Computed values

r2SCAN predicts that Rb2MgHgF6 [Fm-3m] has a B0 of 68 GPa. r2SCAN gives Sr3Rh2 [R-3] a B0 of 29 GPa. r2SCAN predicts that Bi2P3N7 [P-421m] has a B0 of 139 GPa. r2SCAN gives Al2SnB2O6F2 [I41/amd] a B0 of 74 GPa.